DFT results

| Compound | Symmetry | System | Functional | Remark | Result |
|---|---|---|---|---|---|
| Sr3NiN2O | P4/mmm | under biaxial strain of +0.75% in the (001) plane | HSE06 hybrid DFT | - | largest spin moment on one atom 1.217 μB |
| yttrium cobalt aluminum sulfide Y3CoAlS7 | P63 | - | HLE16 | - | largest spin moment on one atom 2.221 μB |
| titanium aluminum oxide TiAl7O12 | P1 | - | r2SCAN meta-GGA | - | largest spin moment on one atom 0.882 μB |
| CoPt3O6 | Cmmm | at 2 GPa | DFT (PBEsol) | not the ground state | largest spin moment on one atom 2.534 μB |
| Cu2MnSiSSe3 | Cm | on the lattice of Cu2CdSiSSe3 | TASK | - | largest spin moment on one atom 4.530 μB |
| α-oxygen (O) | - | - | rVV10 | - | largest spin moment on one atom 0.644 μB |
| thallium cobalt fluoride TlCoF6 | R-3 | - | PBEsol+SOC | - | largest spin moment on one atom 3.060 μB; largest orbital moment on one atom, in size 0.229 μB |